Computed values

1. L12-ordered Pt3Co: DFT-PBEsol mean spin polarization of the phonon-limited electrical conductivity 31 %, max. current spin polarization P_max over all directions (e–ph scattering only) 31 %, abs(mean current spin polarization), e–ph scattering only 31 %, ρel-ph (T = 300 K, lowest-resistivity direction) 7.67 μΩ·cm